* ZrCd7Zn8Sn16Sb32 (P-4): r2SCAN+rVV10 unit cell volume (Z = 1) 2101 Å³
* orthorhombic CaCl2 (Pnnm): rev-vdW-DF2 unit cell volume 164.8 Å³, number of formula units Z 2
* ScB2N3 (P63/mmc): rev-vdW-DF2 unit cell volume 134.4 Å³, number of atoms in the cell 12
* CdP4 (P21/c): PBE0 unit cell volume (10 atoms) 206.2 Å³, volume per atom 20.62 Å³
* NaGaSi (P63/mmc): r2SCAN+D3(BJ) unit cell volume 131.7 Å³, number of formula units Z 2
* KTlLa4O4Te3 (I4mm): DFT-PBEsol unit cell volume 630.0 Å³, number of atoms in the cell 26
* Nb (Im-3m): DFT (LDA) unit cell volume (2 atoms) 34.26 Å³
* fluorite-type NiSi2: DFT-PBEsol unit cell volume (Z = 4) 156.6 Å³, volume per atom 13.05 Å³
* NbVC (P21/m): SevenNet-0 (machine-learned potential) unit cell volume (6 atoms) 77.48 Å³
* Ga2SiTe (I-42d): DFT-PBEsol unit cell volume (Z = 4) 408.0 Å³
* LiSr2PdH6 (P4/mmm): DFT-r2SCAN unit cell volume 112.7 Å³, number of formula units Z 1
* LuNi4P2 (P42/mnm): DFT-r2SCAN unit cell volume (14 atoms) 173.3 Å³